Computed values

| formula | space group | functional | remark | result |
|---|---|---|---|---|
| Er4Co7Ga6 | Im-3m | GGA-PBE | - | conventional cell volume (34 atoms) 539.6 Å³; volume per atom 15.87 Å³ |
| Co2NiAl | #139 | MEAM (force field) | - | conventional cell volume (Z = 2) 92.33 Å³ |
| HfSn4S10 | #164 | MACE-MPA-0+D3(BJ) (machine-learned potential) | - | conventional cell volume 330.3 Å³; number of formula units Z 1 |
| BaSr2UN4 | Fmm2 | r²SCAN | - | conventional cell volume 597.1 Å³; number of atoms in the cell 32 |
| Sr2Bi3 | #52 | r²SCAN | - | conventional cell volume 715.6 Å³; number of atoms in the cell 20; volume per atom 35.78 Å³ |
| Pd5Au2Zn2 | C2/m | r²SCAN | - | conventional cell volume (18 atoms) 272.6 Å³ |
| Cs2SI2Cl2Br2 | #69 | GGA-PBEsol | - | conventional cell volume 1203 Å³; number of atoms in the cell 36 |
| Bi2AlRuO6 | R3 | SevenNet-0 (machine-learned potential) | - | conventional cell volume (hexagonal axes) 365.6 Å³; number of formula units Z 3 |
| Ni21Sn2P6 | Fm-3m | GGA-PBE | - | conventional cell volume (Z = 4) 1365 Å³ |
| BiTeCl | #156 | r²SCAN+rVV10 | - | conventional cell volume 98.94 Å³; number of formula units Z 1 |
| KLiP2O6 | #14 | r²SCAN+rVV10 | - | conventional cell volume 1078 Å³; number of formula units Z 8; volume per atom 13.47 Å³ |
| KBa4(BO3)3 | #40 | r²SCAN | - | conventional cell volume 1069 Å³; number of atoms in the cell 68 |
| MnPbSTe | #160 | MACE-MPA-0 (machine-learned potential) | not the ground state; doubtful: it relaxed to a cell whose proportions differ from the given one's by over 8% | conventional cell volume (hexagonal axes, 12 atoms) 304.4 Å³; volume per atom 25.36 Å³ |
| Sc6Zn6SnSi2 | #12 | GGA-PBEsol | - | conventional cell volume 515.9 Å³; number of formula units Z 2 |
| MgAuGaSe3 | #8 | HSE | - | conventional cell volume (12 atoms) 302.7 Å³ |
| Ti2Ru4Ni2AlSi3 | #107 | r²SCAN | - | conventional cell volume (Z = 2) 307.1 Å³ |
| La3Sc2InN6 | #156 | PET-OMat-S+D3(BJ) (machine-learned potential) | - | conventional cell volume 177.1 Å³; number of formula units Z 1; volume per atom 14.76 Å³ |
| NaAlTe2 | P-4m2 | r²SCAN | - | conventional cell volume 136.7 Å³; number of formula units Z 1 |
| ScAlN2 | #10 | r²SCAN | - | conventional cell volume (12 atoms) 118.6 Å³; volume per atom 9.885 Å³ |
| BaMoBiO6 | #149 | r²SCAN | - | conventional cell volume (9 atoms) 149.7 Å³ |
| hexagonal Gd2O3 | - | GGA-PBEsol | - | conventional cell volume (5 atoms) 69.38 Å³ |
| Ni2MoSe5 | P-3m1 | r²SCAN+rVV10 | - | conventional cell volume (8 atoms) 149.6 Å³ |
| Cd2Cu5O7 | #160 | r²SCAN | - | conventional cell volume (hexagonal axes, 42 atoms) 520.0 Å³ |
| Hf2Zr2C | P-3m1 | mBEEF | - | conventional cell volume 93.85 Å³; number of atoms in the cell 5 |